At the HSE level, a fluorine-site vacancy in C18H6F6N2O4 (P2_1/c, monoclinic) (at (0.33, 0.02, 0.72) on a 4e lattice site) (remark: further charges may be stable) shows a trap level Et − Ev (0/-1) of 2.76 eV and a trap depth Ec − Et (0/-1) of 0.63 eV.
At the r2SCAN+U level, Y4MgV3O12 (P-1, triclinic) shows a mh* at 13° from [110] of 8.0 m₀ and a mh* at 16° from [1−10] of 14 m₀.
At the r²SCAN level, the Mössbauer hyperfine parameters of 193Ir in Ca4Ir7As6 (Im-3m, cubic) shows a mean IS (vs. metallic Ir) of -0.83 mm/s.
According to r²SCAN, BaSr2Ti2O7 (I4/mmm, tetragonal) has a ΔEf of -3.4 eV/atom.